Q: What does r²SCAN give for Ca2GeIn3Ir2 [Cm]?
A: The germanium 4s occupation number per atom is 1.5, the band center ε_4s − EF of occupied Ge states is -8.85 eV, the germanium 4p occupation number per atom is 3.0 and the band center ε_4p − EF of occupied Ge states is -3.37 eV.

Task: estimate the MACE-MPA-0 (machine-learned potential) result for NiB [Cmcm] (-1.5% uniaxial strain along [010]).
Answer: wavenumber of the lowest-lying optical phonon at the Brillouin zone centre (negative if imaginary) 200.6 cm^-1

Task: estimate the r²SCAN result for Ti6In2N [P4/mmm].
Answer: electronic DOS in a window of about ±0.2 eV centered on the Fermi energy 1.122 states/eV per atom

Task: estimate the BEEF-vdW result for NbNi [P4/mmm].
Answer: electronic DOS in a window of about ±0.2 eV centered on the Fermi energy 0.965 states/eV per atom and mean Fermi speed 4.305 10⁵ m/s

Task: estimate the r2SCAN+rVV10 with HSE06 band edges result for HfGeTe4 (010)/Sb2Se3 (100).
Answer: valence band step from Sb2Se3 to HfGeTe4 0.75 eV and conduction band step from Sb2Se3 to HfGeTe4 0.06 eV

Q: What does HSE give for K2MoO3(SeO3) [P21/c]?
A: The high-frequency dielectric constant is 2.85, the optical index n is 1.69, the Δn is 0.075, the reflectivity below the band gap is 0.066 and the electronic polarisability is 14.9 Å³ per formula unit.

Q: What does r²SCAN give for CaHgSn [P63mc]?
A: The ωp (E ∥ a) is 1.8 eV and the plasma energy along the c axis is 1.1 eV.

Task: estimate the r²SCAN result for a complex of a Hf atom occupying an Y lattice site and a F atom occupying an O lattice site in C-type yttrium(III) oxide.
Answer: minimum energy found with respect to the nearest pair for charge +2 and defect–defect distance 4.97 Å -0.17 eV and minimum energy found with respect to the nearest pair for charge +2 and defect–defect distance 5.23 Å -0.14 eV

Task: estimate the r²SCAN result for PtRuTa2 [C2/m].
Answer: ωp 4.55 eV, root-mean-square Fermi velocity 4.34 ×10⁵ m/s, ρλ 11.1 ×10⁻¹⁶ Ω m², ħω_p,min 3.43 eV, plasma frequency along the direction where it is highest 5.94 eV and ρ0λ along the best axis 6.67 ×10⁻¹⁶ Ω m²

Task: estimate the r2SCAN+rVV10 result for P63/mmc Sm(0001) on P6/mmm ThIr5(0001).
Answer: W_sep 5.15 J m-2, minimum atom–atom distance between film and substrate 2.73 Å and work function difference (Sm minus ThIr5) -2.03 eV

Task: estimate the r²SCAN result for hardystonite (Ca2O7Si2Zn).
Answer: stiffness matrix element C11 160 GPa, stiffness matrix element C12 93.8 GPa, stiffness matrix element C13 57.3 GPa, stiffness matrix element C33 167 GPa, stiffness matrix element C44 28.0 GPa and stiffness matrix element C66 61.6 GPa

Q: What does r2SCAN + spin-orbit coupling give for Ca3GaAs3 [Pnma] (remark: The undoped crystal's own electrons and holes change the coefficient by 10 μV/K or more up to 10¹⁹ per cm³ at 900 K, and the second set's often at heavier doping and lower temperature too. Those values hang on the gap, and on giving electrons and holes the same relaxation time. r2SCAN usually makes a gap too narrow. HSE06 gives these bands a gap of 0.95 eV)?
A: The intrinsic carrier conc. (T = 600 K) is 5.2e+16 per cm³ and the intrinsic carrier conc. (T = 900 K) is 1e+18 per cm³.